| Formula | Space group | Case | Theory | Remark | Result | measured |
|---|---|---|---|---|---|---|
| Ca2RhZn2 | Immm, orthorhombic | - | DFT-r2SCAN | - | real relative permittivity (n² − k²) at 633 nm -4.2; imaginary part of the dielectric function at 633 nm 15 | - |
| MoS2 | P63/mmc, hexagonal | V_Mo center | r²SCAN+rVV10 with HSE06 band edges | The perfect crystal gains by a distortion that a defect or a carrier set off in another calculation, so it is probably unstable at 0 K, and these numbers are for the undistorted form | (0/-) defect level above the top of the valence band 0.76 eV; (0/-) defect level below the bottom of the conduction band 0.99 eV; (-/2-) defect level above the top of the valence band 1.27 eV; (-/2-) defect level below the bottom of the conduction band 0.47 eV; (2-/4-) defect level above the top of the valence band 1.30 eV; (2-/4-) defect level below the bottom of the conduction band 0.45 eV | - |
| amorphous AlHfZrOx (Al:Hf:Zr = 36:35:29) | - | - | DFT-r2SCAN | a learned potential made the glass | static k value 16.5 | - |
| Cu4PdO5 | P42/m, tetragonal | - | DFT-r2SCAN | - | direction-averaged CLTE at 300 K (full QHA with r2SCAN) 5.4 ×10⁻⁶ K⁻¹; degree of cancellation of the positive thermal expansivity contribution by negative-γ phonon modes at T = 300 K (r2SCAN meta-GGA) 7 %; minimum eigenvalue of the thermal expansion tensor at T = 300 K calculated with r2SCAN 3.6 ×10⁻⁶ K⁻¹; maximum coefficient of linear thermal expansion in any direction at 300 K (r2SCAN) 6.2 ×10⁻⁶ K⁻¹ | - |
| MnS6F2 | C2/m | sheet, 2 layers | HSE12s | not the ground state | largest local spin magnetic moment μ_spin 4.485 μB | - |
| tetragonal TlS | I4/mcm, tetragonal | after r2SCAN+rVV10 structural relaxation | PBEsol with ACBN0's U's | - | calculated E_g 0.7 eV | band gap 0.9 eV |
| BaCa4Zn2 | Cmmm, orthorhombic | - | DFT-r2SCAN | - | Zn quadrupolar coupling constant C_Q (absolute value) 3.26 MHz; highest Zn NQR frequency 0.978 MHz | - |
| C15H15N3O5Zn | P-1, triclinic | - | DFT-HSE06 | - | calculated E_g (direct) 4.03 eV; calculated fundamental gap including spin–orbit effects 4.00 eV | - |
| MgIn2F8 | C2/m, monoclinic | - | DFT-r2SCAN | - | one-dimensional r.m.s. amplitude of vibration of magnesium atoms at 0 K 0.050 Å; one-dimensional r.m.s. amplitude of vibration of indium atoms at 0 K 0.035 Å; one-dimensional r.m.s. amplitude of vibration of fluorine atoms at 0 K 0.063 Å | - |
| TlBi3Te2I6 | P-1, triclinic | - | r²SCAN+rVV10 | - | ΔH_f -0.5 eV per atom | - |
| NdFe3(BO3)4 | R32 | at 600 K | r²SCAN+U | - | frequency ω at which the normalized cumulative κ_L of 100 nm grains reaches 50% 108 cm^-1; frequency ω at which the normalized cumulative κ_L of 100 nm grains reaches 90% 301 cm^-1 | - |
| RhZnAl2 | I-4m2 | - | DFT-r2SCAN | - | absorptive part of the interband relative permittivity at 3 eV 13; absorptive part of the interband relative permittivity at 5 eV 16 | - |
| NaPbTiBiO6 | F-43m, cubic | - | DFT-PBEsol | without LO-TO splitting | highest phonon wavenumber at q = 0 (without LO–TO splitting) 791 cm^-1 | - |
| PdPS | Pbcn | - | HSE06+D3 | - | atomic volume 17 Å^3/atom | - |
| Mn2CoNi2PtAl2 | P-4m2, tetragonal | - | DFT-r2SCAN | - | lightness (L*) 74; a* (CIELAB colour) -4; CIELAB b* 7; C* value in CIELAB color space 8 | - |
| Na12HfO6 | R-3, rhombohedral | - | DFT-r2SCAN | - | bulk modulus B 23 GPa | - |